Computed values

Ga4PAs2Sb (Amm2) by r2SCAN → unit cell volume 377.5 Å³, number of formula units Z 2
Ag3Pd3Sn2 (Pmm2) by PBE → unit cell volume (Z = 1) 141.5 Å³
Sc2Ni6B (P4/mmm) by r2SCAN → unit cell volume (Z = 1) 106.5 Å³
Ba3VN3 (Cmcm) by PET-OMat-S (machine-learned potential) → unit cell volume 621.8 Å³, number of atoms in the cell 28